{"formula": "Ag₅Zn₄Ga₂", "sg": "C2/m, #12", "xc": "r2SCAN meta-GGA", "free-carrier plasma frequency [eV]": 6.88, "Fermi velocity vF (rms) [×10⁵ m/s]": 10.7, "electrical resistivity times electron MFP [×10⁻¹⁶ Ω m²]": 11.8, "minimum plasma energy ħω_p [eV]": 6.32, "largest principal value of ωp [eV]": 7.19, "ρ × λ (best axis) [×10⁻¹⁶ Ω m²]": 11.0}
{"formula": "Ba₃In₂Ge₂", "sg": "Immm, #71", "xc": "r2SCAN meta-GGA", "free-carrier plasma frequency [eV]": 2.04, "Fermi velocity vF (rms) [×10⁵ m/s]": 3.88, "electrical resistivity times electron MFP [×10⁻¹⁶ Ω m²]": 48.4, "minimum plasma energy ħω_p [eV]": 0.65, "largest principal value of ωp [eV]": 2.79, "ρ × λ (best axis) [×10⁻¹⁶ Ω m²]": 25.5}